Simulation summary

Fe₂O(PO₄) [#109] by r2SCAN+U => largest altermagnetic splitting between spin-up and spin-down bands 0.56 eV, average AM spin splitting 0.206 eV, stabilization energy of the best altermagnetic state over the best non-altermagnetic state 25.7 meV per magnetic atom